{"compound": "Cu₂Sn₃Cl₈", "space_group": "C2/m, monoclinic", "method": "r²SCAN+rVV10", "main component Vzz of the EFG tensor at Cu [×10²¹ V/m²]": 7.67, "Cu quadrupolar asymmetry parameter ηQ": 0.09, "magnitude of e²qQ/h at the Cu site [MHz]": 40.8, "highest pure quadrupole resonance frequency of copper [MHz]": 20.4}
{"compound": "YAu₄Bi", "space_group": "P6/mmm, hexagonal", "method": "DFT-r2SCAN", "main component Vzz of the EFG tensor at Bi [×10²¹ V/m²]": -77.1, "Bi quadrupolar asymmetry parameter ηQ": 0.00, "magnitude of e²qQ/h at the Bi site [MHz]": 787, "highest pure quadrupole resonance frequency of bismuth [MHz]": 131}
{"compound": "RbMnSbCl₆", "space_group": "P312, trigonal", "method": "r²SCAN+U+rVV10", "main component Vzz of the EFG tensor at Cl [×10²¹ V/m²]": 8.24, "Cl quadrupolar asymmetry parameter ηQ": 0.96, "magnitude of e²qQ/h at the Cl site [MHz]": 16.3, "highest pure quadrupole resonance frequency of chlorine [MHz]": 9.30}
{"compound": "Mo₅Cr", "space_group": "Cmmm, orthorhombic", "method": "DFT-r2SCAN", "main component Vzz of the EFG tensor at Cr [×10²¹ V/m²]": 1.29, "Cr quadrupolar asymmetry parameter ηQ": 0.14, "magnitude of e²qQ/h at the Cr site [MHz]": 4.66, "highest pure quadrupole resonance frequency of chromium [MHz]": 2.34}
{"compound": "La₄PdZn₃", "space_group": "P4/mmm, tetragonal", "method": "DFT-r2SCAN", "main component Vzz of the EFG tensor at Pd [×10²¹ V/m²]": -2.09, "Pd quadrupolar asymmetry parameter ηQ": 0.00, "magnitude of e²qQ/h at the Pd site [MHz]": 33.4, "highest pure quadrupole resonance frequency of palladium [MHz]": 10.0}
{"compound": "LiCaGaN₂", "space_group": "P2₁/c, monoclinic", "method": "DFT-r2SCAN", "main component Vzz of the EFG tensor at Li [×10²¹ V/m²]": 0.151, "Li quadrupolar asymmetry parameter ηQ": 0.77, "magnitude of e²qQ/h at the Li site [MHz]": 0.146, "highest pure quadrupole resonance frequency of lithium [MHz]": 0.080, "main component Vzz of the EFG tensor at Ca [×10²¹ V/m²]": -2.06, "Ca quadrupolar asymmetry parameter ηQ": 0.87}
{"compound": "FePd₂F₈", "space_group": "C2/m, monoclinic", "method": "r²SCAN+U", "main component Vzz of the EFG tensor at Fe [×10²¹ V/m²]": -1.79, "Fe quadrupolar asymmetry parameter ηQ": 0.14}
{"compound": "YCoRuB2", "space_group": "I-4m2", "method": "DFT-r2SCAN", "main component Vzz of the EFG tensor at Ru [×10²¹ V/m²]": 13.3, "Ru quadrupolar asymmetry parameter ηQ": 0.00, "magnitude of e²qQ/h at the Ru site [MHz]": 147, "highest pure quadrupole resonance frequency of ruthenium [MHz]": 44.2, "main component Vzz of the EFG tensor at B [×10²¹ V/m²]": 1.30, "B quadrupolar asymmetry parameter ηQ": 0.37}
{"compound": "Ti₂TeS₆", "space_group": "C2/m, monoclinic", "method": "r²SCAN+rVV10", "main component Vzz of the EFG tensor at Ti [×10²¹ V/m²]": -1.46, "Ti quadrupolar asymmetry parameter ηQ": 0.36, "magnitude of e²qQ/h at the Ti site [MHz]": 8.70, "highest pure quadrupole resonance frequency of titanium [MHz]": 1.84, "main component Vzz of the EFG tensor at Te [×10²¹ V/m²]": 6.98, "Te quadrupolar asymmetry parameter ηQ": 0.16}
{"compound": "Ni₃AuGa₂", "space_group": "P4/mmm, tetragonal", "method": "DFT-r2SCAN", "main component Vzz of the EFG tensor at Ga [×10²¹ V/m²]": 0.49, "Ga quadrupolar asymmetry parameter ηQ": 0.00, "magnitude of e²qQ/h at the Ga site [MHz]": 2.04, "highest pure quadrupole resonance frequency of gallium [MHz]": 1.02}
{"compound": "C6H18Cl4MnN2", "space_group": "P21/c", "method": "r²SCAN+rVV10", "main component Vzz of the EFG tensor at N [×10²¹ V/m²]": 1.84, "N quadrupolar asymmetry parameter ηQ": 0.17, "magnitude of e²qQ/h at the N site [MHz]": 0.911, "highest pure quadrupole resonance frequency of nitrogen [MHz]": 0.723, "main component Vzz of the EFG tensor at Mn [×10²¹ V/m²]": -2.71, "Mn quadrupolar asymmetry parameter ηQ": 0.30}
{"compound": "NbMo₂Si₆", "space_group": "C222, orthorhombic", "method": "DFT-r2SCAN", "main component Vzz of the EFG tensor at Nb [×10²¹ V/m²]": -3.55, "Nb quadrupolar asymmetry parameter ηQ": 0.36, "magnitude of e²qQ/h at the Nb site [MHz]": 27.5, "highest pure quadrupole resonance frequency of niobium [MHz]": 4.53, "main component Vzz of the EFG tensor at Mo [×10²¹ V/m²]": -2.77, "Mo quadrupolar asymmetry parameter ηQ": 0.36}